First-principles data

| crystal | space group | method | ρ [g/cm^3] | mean distance to the closest neighbouring atom [Å] | cell length a [Å] | lattice parameter b [Å] | cell parameter along the c axis [Å] | β angle of the conventional unit cell [degrees] |
|---|---|---|---|---|---|---|---|---|
| K6H2ClF3 | Cm | HSE | 2.026 | 2.746 | 20.68 | 3.979 | 6.951 | 109.4 |